DFT results

According to LDA, Ge5Se5SnTe (P3m1) has a wavenumber of the lowest-lying optical phonon at the Brillouin zone centre (negative if imaginary) of 37.84 cm^-1.
According to HSE06, BiO3Sm3 (C2/m) (remark: 4f levels left out) has a calculated electronic band gap of 0.77 eV.
According to r²SCAN, CuAgAuAl (F-43m) has a Bader volume averaged over Cu sites of 11.8 Å^3, a Bader volume averaged over Ag sites of 17.9 Å^3, a Bader volume averaged over Au sites of 23.0 Å^3 and a Bader volume averaged over Al sites of 7.5 Å^3.
According to r2SCAN+rVV10, FeLuRbS3 (P21/m) has a ΔE to next VB (same spin) of 0.34 eV.
At the r²SCAN level, Ba2SrOsO6 (I4/m) shows a magnetization M of 0.00 μB per atom.
At the r2SCAN+rVV10 level, CsSbSe2 (P21/c) shows a modulus of rigidity (G) of 8.9 GPa, a Young's modulus of elasticity of 23.2 GPa, a transverse contraction ratio of 0.30, a calculated density of 4.87 g/cm^3, a modulus of hydrostatic compression of 17.6 GPa and a universal elastic anisotropy index of 1.7. As measured, it has a density of 4.92 g/cm³ (direct density measurement).
At the r²SCAN level, C2F5LaN4Sr3 (Cm) shows a Pugh's ductility index (B/G) of 2.65, a longitudinal sound velocity of 5.29 km/s, a transverse speed of sound of 2.65 km/s, a mean sound velocity v_m of 2.98 km/s, a Debye temperature θ_D of 364 K and a minimum lattice thermal conductivity of 1.0 W/m-K.
According to r²SCAN, Br6Tl2W (101) (I4/m) (17.6 Å thick film) has a DOS near E_F (about ±0.2 eV) of 1.234 states/eV per atom.